Computed values

When cubic ScPtSb(110) grown on orthorhombic ZrGeTe4(010) is calculated with r2SCAN+rVV10 with HSE06 band edges, the valence offset (film less substrate) is 0.28 eV and the conduction offset (film less substrate) is 0.42 eV.

When rhombohedral RbNdSe2(0001) grown on rhombohedral MoS2(0001) is calculated with r2SCAN+rVV10 with HSE06 band edges (remark: 4f levels left out), the valence offset (film less substrate) is 0.997 eV and the conduction offset (film less substrate) is 2.09 eV.

When orthorhombic ScAlN2(010) [wurtzite (10-10)] grown on rhombohedral KLaO2(10-14) is calculated with r2SCAN+rVV10 with HSE06 band edges, the valence offset (film less substrate) is 1.79 eV and the conduction offset (film less substrate) is 0.87 eV.

We ran r2SCAN+rVV10 with HSE06 band edges on tetragonal LaCuOSe(100) grown on tetragonal SrHBr(001) and found that its valence offset (film less substrate) is 2.40 eV and its conduction offset (film less substrate) is 0.247 eV.

When P21/c Bi2O3(010) on C2/c GdNbO4(010) is calculated with r2SCAN+rVV10 with HSE06 band edges (remark: 4f levels left out), the valence offset (film less substrate) is 1.64 eV.

When orthorhombic CaSO4(010) grown on rhombohedral AlF3(01-12) is calculated with r2SCAN+rVV10 with HSE06 band edges, the valence offset (film less substrate) is 2.97 eV and the conduction offset (film less substrate) is 0.446 eV.

We ran r2SCAN+rVV10 with HSE06 band edges on monoclinic Ga2O3(100) grown on tetragonal CuAlSe2(101) and found that its valence offset (film less substrate) is -3.42 eV and its conduction offset (film less substrate) is -1.56 eV.

When cubic GaN(110) grown on cubic MgSe2(110), coincidence cell 2 is calculated with r2SCAN+rVV10 with HSE06 band edges, the valence offset (film less substrate) is -0.691 eV and the conduction offset (film less substrate) is -0.353 eV.

When tetragonal MgF2(110) grown on tetragonal ScVO4(100) is calculated with r2SCAN+rVV10 with HSE06 band edges, the valence offset (film less substrate) is -2.37 eV and the conduction offset (film less substrate) is 3.12 eV.

We ran r2SCAN+rVV10 with HSE06 band edges on antifluorite Mg2Si(110) grown on cubic CsBr(110), coincidence cell 2 and found that its valence offset (film less substrate) is 3.99 eV and its conduction offset (film less substrate) is -1.03 eV.

We ran r2SCAN+rVV10 with HSE06 band edges on cubic CuBr(110) grown on cubic CdTe(110) and found that its valence offset (film less substrate) is 0.247 eV and its conduction offset (film less substrate) is 1.14 eV.

When I-42d CuAlSe2(110) on Cmc21 Sr2Nb2O7(010) is calculated with r2SCAN+rVV10 with HSE06 band edges, the valence offset (film less substrate) is 3.21 eV and the conduction offset (film less substrate) is 1.46 eV.

When Pnma YAlO3(100) on P42/mnm RuIn3(101) is calculated with r2SCAN+rVV10 with HSE06 band edges, the valence offset (film less substrate) is -4.21 eV and the conduction offset (film less substrate) is 2.58 eV.

When monoclinic Lu2SiO5(10-1) grown on cubic KHgF3(100) is calculated with r2SCAN+rVV10 with HSE06 band edges, the valence offset (film less substrate) is 0.37 eV and the conduction offset (film less substrate) is 4.72 eV.

We ran r2SCAN+rVV10 with dielectric-dependent hybrid r2SCAN band edges on cubic InP(110) grown on cubic GaAs(110) and found that its valence offset (film less substrate) is -0.36 eV.

We ran r2SCAN+rVV10 with HSE06 band edges on orthorhombic NdRhO3(001) grown on tetragonal HgCdTe2(100) [zincblende (110)] (remark: 4f levels left out) and found that its valence offset (film less substrate) is -0.60 eV and its conduction offset (film less substrate) is 1.23 eV.

We ran r2SCAN+rVV10 with HSE06 band edges on rock-salt LiF(100) grown on cubic GeTe(100) and found that its valence offset (film less substrate) is -5.32 eV and its conduction offset (film less substrate) is 6.25 eV.

When β-BaO2H2(001) grown on orthorhombic SrCaGe(001) is calculated with r2SCAN+rVV10 with HSE06 band edges, the valence offset (film less substrate) is -4.75 eV and the conduction offset (film less substrate) is 0.868 eV.

When tetragonal ZnGeAs2(110) grown on tetragonal InGaAs2(112) [zincblende (110)], coincidence cell 2 is calculated with r2SCAN+rVV10 (remark: not checked against measurements), the valence offset (film less substrate) is 0.03 eV and the conduction offset (film less substrate) is 0.39 eV.

When tetragonal Ba2TiSi2O8(100) grown on orthorhombic AlInN2(100) [wurtzite (11-20)] is calculated with r2SCAN+rVV10 with HSE06 band edges, the valence offset (film less substrate) is -2.72 eV and the conduction offset (film less substrate) is 0.622 eV.

When rhombohedral RhF3(01-12) grown on aragonite-type LaBO3(101) is calculated with r2SCAN+rVV10 with HSE06 band edges, the valence offset (film less substrate) is 0.237 eV and the conduction offset (film less substrate) is -3.29 eV.

When cubic BaSnO3(110) grown on monoclinic ScAl3N4(010) [wurtzite (11-20)] is calculated with r2SCAN+rVV10 with HSE06 band edges, the valence offset (film less substrate) is -1.92 eV and the conduction offset (film less substrate) is -4.37 eV.

We ran hybrid DFT (HSE06) on cubic InP(110) grown on tetragonal InGaP2(100) [zincblende (110)] (remark: not checked against measurements) and found that its valence offset (film less substrate) is 0.03 eV and its conduction offset (film less substrate) is -0.38 eV.

When zinc-blende AlSb(110) grown on tetragonal CuGaTe2(110) is calculated with r2SCAN+rVV10 with dielectric-dependent hybrid r2SCAN band edges, the valence offset (film less substrate) is -0.07 eV.

When tetragonal ThOS(001) grown on cubic BaSnO3(100) is calculated with r2SCAN+rVV10 with HSE06 band edges, the valence offset (film less substrate) is 1.22 eV and the conduction offset (film less substrate) is 0.482 eV.

When P42/mnm MnF2(110) on Fd-3m Si(111), fit 4 is calculated with r2SCAN+rVV10 with HSE06 band edges, the valence offset (film less substrate) is -2.51 eV and the conduction offset (film less substrate) is 1.20 eV.

When I-42d AgGaS2(110) on I-42d MgSiAs2(110) is calculated with r2SCAN+rVV10 with HSE06 band edges (remark: not checked against measurements), the valence offset (film less substrate) is -0.73 eV and the conduction offset (film less substrate) is -0.21 eV.

We ran r2SCAN+rVV10 with HSE06 band edges on perovskite SrBiO3(010) grown on cubic GeTe(110) and found that its valence offset (film less substrate) is -0.88 eV and its conduction offset (film less substrate) is -0.07 eV.

We ran r2SCAN+rVV10 with HSE06 band edges on cubic SrTiO3(110) grown on α-SrUO4(11-20) and found that its valence offset (film less substrate) is 0.96 eV and its conduction offset (film less substrate) is 0.94 eV.

When tetragonal BiOCl(001) grown on tetragonal CuInS2(110) is calculated with r2SCAN+rVV10 with HSE06 band edges, the valence offset (film less substrate) is -2.73 eV and the conduction offset (film less substrate) is -0.553 eV.

We ran r2SCAN+rVV10 with HSE06 band edges on hexagonal MoS2(0001) grown on hexagonal K3Bi(0001) and found that its valence offset (film less substrate) is -0.98 eV.

We ran r2SCAN+rVV10 with HSE06 band edges on cubic CdS(100) grown on orthorhombic KAuO2(010) and found that its valence offset (film less substrate) is 0.424 eV and its conduction offset (film less substrate) is -0.366 eV.